First-principles data

YSc2Al2N5 [R3m] by DFT (r2SCAN) => unit cell volume (hexagonal axes) 323.7 Å³, number of formula units Z 3
Ti5Co6Ni [Immm] by PET-MAD-S 1.6 (machine-learned potential) => unit cell volume 295.5 Å³, number of atoms in the cell 24
RuCoNi2B4 [Pm] by DFT (PBEsol) => unit cell volume (Z = 1) 66.11 Å³, volume per atom 8.264 Å³
Mn3Pt [Pm-3m] by optB86b-vdW => unit cell volume 47.21 Å³, number of formula units Z 1
PtAu [R-3m] by PET-MAD-S 1.6 (machine-learned potential) => unit cell volume (hexagonal axes) 97.92 Å³, number of atoms in the cell 6, volume per atom 16.32 Å³
Bi2O2Se [I4/mmm] by optB88-vdW => unit cell volume 193.4 Å³, number of atoms in the cell 10
Ho2O3 [P-3m1] by DFT (r2SCAN) (remark: not the ground state) => unit cell volume (Z = 1) 67.02 Å³
CsLuZn2Te4 [P-3m1] by r2SCAN+rVV10 => unit cell volume 262.7 Å³, number of formula units Z 1
NaSr2TcO6 [P21/c] by DFT (r2SCAN) => unit cell volume 267.2 Å³, number of formula units Z 2, volume per atom 13.36 Å³
ZrTiS4 [P-1] by DFT-LDA => unit cell volume 216.7 Å³, number of formula units Z 2
ZnTa2O6 [Pbcn] by hybrid DFT (HSE06) => unit cell volume 409.0 Å³, number of atoms in the cell 36
MgAg2SiSSe3 [Cm] by DFT (r2SCAN) => unit cell volume (Z = 2) 387.7 Å³, volume per atom 24.23 Å³
Ag3ZrNbS5 [P1] by r2SCAN+rVV10 => unit cell volume (40 atoms) 797.2 Å³
Pb2InNbO6 [Amm2] by MACE-MPA-0 (machine-learned potential) => unit cell volume 303.6 Å³, number of formula units Z 2, volume per atom 15.18 Å³
CsV2HS2 [P4/mmm] by r2SCAN+rVV10 => unit cell volume 113.3 Å³, number of formula units Z 1, volume per atom 18.89 Å³
Ba2Mg4SbAsBi2 [Cm] by DFT (PBEsol) => unit cell volume (20 atoms) 622.0 Å³